Crystal	Symmetry	Case	Functional	Remark	Result
monoclinic RhPtGe4	C2/c	-	r²SCAN	-	average atomic basin volume of rhodium from Bader analysis 18.4 Å³; average atomic basin volume of platinum from Bader analysis 21.6 Å³; average atomic basin volume of germanium from Bader analysis 16.7 Å³
Co5Al	Amm2	-	r²SCAN	-	near-Fermi-level density of states (DOS, window half-width ≈ 0.4 eV) 0.800 states/eV per atom; spin polarisation in the vicinity of the Fermi level -63.81 %; highest spin moment of any atom 1.827 Bohr magnetons
tetragonal ordered TiGa0.2Al0.8	P4/mmm	-	r²SCAN	-	near-Fermi-level density of states (DOS, window half-width ≈ 0.2 eV) 0.765 states/eV per atom
tetragonal ZnFeSb	P4/nmm	lattice parameters set to CuFeSb values	r2SCAN+rVV10	-	magnetic moment 0.9 μB/atom
rhombohedral TlTbS2	R-3m	(10-14) face, S termination above TlTb	r2SCAN+rVV10	4f levels left out	half the trace of the surface stress tensor (tensile positive) 0.5 N/m
SnGe6S3Te4	Cm	N substituting for S (next to 3 Ge), 1 in 6	HSE06	-	calculated width of the largest electronic gap close to EF 0.272 eV; calculated energy separation between the highest filled and lowest empty states 0.000 eV
tetragonal ScTaAg8	P4/m	-	PBEsol	-	incompressibility 130 GPa
hexagonal Y10Si3Sb3	P-62m	-	r²SCAN	-	absorptive part ε2 of the interband dielectric function averaged from 800 to 2500 nm 19
amorphous In20As8Te72	-	-	r2SCAN+rVV10	a learned potential made the glass; this method failed its lab check; its conductivities tend to be low	κAF(600 K) 0.136 W/(m K)
triclinic Be2SnPbPAs3	P1	-	PBEsol	-	near-Fermi-level density of states (DOS, window half-width ≈ 0.2 eV) 0.031 states/eV per atom
Pm-3m BaMoO3(100) on C2/m Pt3Si(11-1)	-	-	r2SCAN+rVV10	-	interfacial work of separation 1.78 J/m^2; shortest nearest-neighbour distance across the interface 2.20 Å; ΔΦ (BaMoO3 relative to Pt3Si) -2.13 eV
rhombohedral SrNi2Cu	R-3m	-	r²SCAN	-	local magnetic moment on Ni 0.18 Bohr magnetons
monoclinic Sc6AsP5	C2/m	-	r²SCAN	-	resistivity × MFP, worst axis 50.8 ×10⁻¹⁶ Ω m²
monoclinic AgMnO2	C2/m	(100) plane strained biaxially by +2%	PET-OMat-S (machine-learned potential)	not the ground state	E_strained − E_unstrained 6.644 meV/atom; average of the two in-plane principal stresses (tension taken as positive) 4.199 GPa
monoclinic Mg5ZnO6	C2/m	-	r²SCAN	-	mean Bader charge on magnesium atoms 1.75 e; mean Bader charge on zinc atoms 1.30 e; mean Bader charge on oxygen atoms -1.67 e
cubic Mn3Si	Pm-3n	spins antiparallel between neighbouring (111) planes	LDA	-	magnetic moment 0.0 μB/atom